{"compound": "Sn2GeSi9", "space_group": "No. 156", "method": "SCAN", "formation energy [eV per atom]": 0.1}
{"compound": "Cu2CdSiS4", "space_group": "No. 39", "method": "HSE06 hybrid DFT", "remark": "doubtful: it includes the strain energy of another functional's geometry", "formation energy [eV per atom]": -0.5}
{"compound": "C4H16I4N2O2Sn", "space_group": "P21/c", "method": "r2SCAN+rVV10", "formation energy [eV per atom]": -0.4}
{"compound": "NaMn3O6", "space_group": "No. 63", "method": "r2SCAN+U+rVV10", "formation energy [eV per atom]": -1.9}
{"compound": "Bi2TiO5", "space_group": "No. 63", "method": "r2SCAN meta-GGA", "formation energy [eV per atom]": -2.0}
{"compound": "Sc2PtAl3", "space_group": "R-3m", "method": "r2SCAN meta-GGA", "formation energy [eV per atom]": -0.9}
{"compound": "CsCeThTe6", "space_group": "No. 38", "method": "r2SCAN+rVV10", "formation energy [eV per atom]": -1.3}
{"compound": "InGa3PBi3", "space_group": "No. 25", "method": "HSE06 hybrid DFT", "remark": "doubtful: it includes the strain energy of another functional's geometry", "formation energy [eV per atom]": -0.1}